Within r²SCAN, potassium yttrium diphosphate (KYP2O7) (Cmcm) (remark: elastically unstable) is found to have an elastic constant C11 of 138 GPa, an elastic constant C12 of 25.0 GPa, an elastic constant C13 of 48.3 GPa, an elastic constant C22 of 70.1 GPa, an elastic constant C23 of 8.2 GPa and an elastic constant C33 of 69.4 GPa.
Within r²SCAN, Sc5TaCo6 (Immm) is found to have an elastic constant C44 of 71.0 GPa, an elastic constant C55 of 82.1 GPa and an elastic constant C66 of 71.1 GPa.
Within r2SCAN+U, KCrO2 (P63/mmc) is found to have an elastic constant C11 of 258 GPa, an elastic constant C12 of 75.3 GPa, an elastic constant C13 of 59.0 GPa, an elastic constant C33 of 250 GPa and an elastic constant C44 of 60.3 GPa.
AcSCl (P21/c) was studied in r2SCAN+rVV10, where its elastic constant C46 equals -2.6 GPa.